First-principles data

Calculations on monoclinic manganese dihydrogen diphosphate [C2/c] with r2SCAN+U yield a highest phonon frequency ω_max of 3000 cm⁻¹, a frequency of the uppermost LO branch as q → 0 of 3000 cm⁻¹, an average phonon wavenumber of 689 cm⁻¹, a first-moment Debye temperature of 1321 K, a largest gap in the phonon spectrum of 1450 cm⁻¹ and a vibrational energy at 0 K of 128.1 meV atom⁻¹.

With r2SCAN+rVV10, we obtain for rhombohedral barium lanthanum scandium sulfide (Ba₃LaScS₆) [R3̄c] a highest phonon frequency ω_max of 336 cm⁻¹, a frequency of the uppermost LO branch as q → 0 of 336 cm⁻¹, an average phonon wavenumber of 168 cm⁻¹, a first-moment Debye temperature of 322 K, a largest gap in the phonon spectrum of 0 cm⁻¹ and a vibrational energy at 0 K of 31.2 meV atom⁻¹.

With r²SCAN, we obtain for monoclinic Y₂OS₂ [P2₁/c] a highest phonon frequency ω_max of 518 cm⁻¹, an average phonon wavenumber of 240 cm⁻¹, a first-moment Debye temperature of 460 K, a largest gap in the phonon spectrum of 58 cm⁻¹, a vibrational energy at 0 K of 44.6 meV atom⁻¹ and a c_V(298 K) of 0.426 kJ/(kg K).

With r²SCAN, we obtain for BeSnN2 [I-42d] a highest phonon frequency ω_max of 803 cm⁻¹, a frequency of the uppermost LO branch as q → 0 of 803 cm⁻¹, an average phonon wavenumber of 469 cm⁻¹, a first-moment Debye temperature of 900 K, a largest gap in the phonon spectrum of 91 cm⁻¹ and a vibrational energy at 0 K of 87.2 meV atom⁻¹.

Calculations on rhombohedral potassium magnesium bromide (K₄MgBr₆) [R3̄c] with r2SCAN+rVV10 yield a highest phonon frequency ω_max of 251 cm⁻¹, a frequency of the uppermost LO branch as q → 0 of 251 cm⁻¹, an average phonon wavenumber of 107 cm⁻¹, a first-moment Debye temperature of 205 K, a largest gap in the phonon spectrum of 27 cm⁻¹ and a vibrational energy at 0 K of 19.9 meV atom⁻¹.

With r2SCAN+U, we obtain for monoclinic potassium cobalt fluoride (K₃Co₂F₇) [C2] a highest phonon frequency ω_max of 530 cm⁻¹, a frequency of the uppermost LO branch as q → 0 of 512 cm⁻¹, an average phonon wavenumber of 214 cm⁻¹, a first-moment Debye temperature of 410 K, a largest gap in the phonon spectrum of 0 cm⁻¹ and a vibrational energy at 0 K of 39.8 meV atom⁻¹.

With r²SCAN, we obtain for BaIrO5 [P-1] (remark: may be too low, without LO-TO splitting) a highest phonon frequency ω_max of 799 cm⁻¹.

Calculations on triclinic scandium zirconium vanadium oxide (ScZrV₂O₆) [P1] with r2SCAN+U yield a highest phonon frequency ω_max of 670 cm⁻¹, a frequency of the uppermost LO branch as q → 0 of 659 cm⁻¹, an average phonon wavenumber of 364 cm⁻¹, a first-moment Debye temperature of 699 K, a largest gap in the phonon spectrum of 9 cm⁻¹ and a vibrational energy at 0 K of 67.8 meV atom⁻¹.

With r²SCAN, we obtain for tetragonal EuBi₂O₄Cl [P4/mmm] a highest phonon frequency ω_max of 575 cm⁻¹, an average phonon wavenumber of 253 cm⁻¹, a first-moment Debye temperature of 484 K, a largest gap in the phonon spectrum of 33 cm⁻¹, a vibrational energy at 0 K of 47.0 meV atom⁻¹ and a c_V(298 K) of 0.256 kJ/(kg K).

With r2SCAN+U, we obtain for tetragonal barium yttrium manganese oxide (BaYMn₂O₅) [P4/mmm] (remark: has imaginary modes; may be too low, without LO-TO splitting) a highest phonon frequency ω_max of 555 cm⁻¹.

With r2SCAN+rVV10, we obtain for monoclinic ZnInGaTe₂Se₂ [C2] a highest phonon frequency ω_max of 250 cm⁻¹, a frequency of the uppermost LO branch as q → 0 of 250 cm⁻¹, an average phonon wavenumber of 134 cm⁻¹, a first-moment Debye temperature of 258 K, a largest gap in the phonon spectrum of 0 cm⁻¹ and a vibrational energy at 0 K of 25.0 meV atom⁻¹.

Calculations on WMoS4 [P-3m1] with r2SCAN+rVV10 yield a highest phonon frequency ω_max of 473 cm⁻¹, an average phonon wavenumber of 291 cm⁻¹, a first-moment Debye temperature of 557 K, a largest gap in the phonon spectrum of 43 cm⁻¹, a vibrational energy at 0 K of 54.0 meV atom⁻¹ and a c_V(298 K) of 0.307 kJ/(kg K).